| Formula | Space group | Theory | Minimum vertical separation between the two lowest conduction bands near the CBM (HSE06, up to 5 eV) [eV] |
|---|---|---|---|
| trigonal CdIn₃AsSe₄ | P3m1 | DFT-HSE06 | 1.25 |